Simulation summary

compound; space group; system; functional; remark; result
YWO₄; Cmmm; (111) slab, terminated by O over O and YW, from the bulk band edges; r2SCAN+U; -; E_vac − E_CBM 3.3 eV
delafossite CuScO2; R-3m; -; r2SCAN shifted to the HSE06 gap; -; "lowest photon energy with direct absorption coefficient α_dir ≥ 1 μm⁻¹ 3.65 eV; calculated onset energy in excess of the band gap Eg 0.05 eV; lowest photon energy with direct absorption coefficient α_dir ≥ 10 μm⁻¹ 3.73 eV; direct absorption coefficient at 589 nm 0.00 per μm; limiting efficiency of a 0.5-micrometre-thick solar cell based on the direct absorption spectrum 0.7 %"
Ti₄Cr₄Si₇; I4/mmm; -; r2SCAN; -; "shortest Si–Si distance 2.38 Å; shortest Cr–Si bond length 2.39 Å; shortest Ti–Si bond length 2.57 Å"
Cu₅GeP; P4/mmm; -; r2SCAN; -; mean atomic volume 13 Å³ per atom
Ba₃Al₄O₉; P1̄; hole carriers; HSE06+SOC; The holes are so heavy that they may hop rather than move in bands, which the calculation assumes; maximum power factor per unit relaxation time (PF/τ) at 300 K 3.4 ×10¹⁰ W/(m K² s)
tetragonal AlInP₂(100) [zincblende (110)] grown on orthorhombic Sr₂Nb₂O₇(010); -; -; r2SCAN+rVV10 with HSE06 band edges; -; "hole barrier from AlInP₂ into Sr₂Nb₂O₇ 3.73 eV; electron barrier from Sr₂Nb₂O₇ into AlInP₂ 1.86 eV"
rubidium tetrathiomolybdate (Rb₂MoS₄); Pnma; -; r2SCAN+rVV10; -; "shear modulus 11 GPa; Young's modulus E 27 GPa"
Mg₂CdZnS₄; I4̄2m; Vac_Cd center; r2SCAN with HSE06 band edges; -; "unpaired-electron count n_unp at a net charge of +2 0.00; unpaired-electron count n_unp at a net charge of -1 1; unpaired-electron count n_unp at a net charge of -2 0.00"